Simulation summary

[DFT-r2SCAN] Cu4TiS4 (I-42m): magnetic moment per formula unit = 0.00 μB
[DFT-r2SCAN] Mg3Mo4N8 (P63/mmc): magnetic moment per formula unit = 0.00 μB